Ag (Im-3m); GFN1-xTB (tight binding); unit cell volume (2 atoms): 38.07 Å³; volume per atom: 19.03 Å³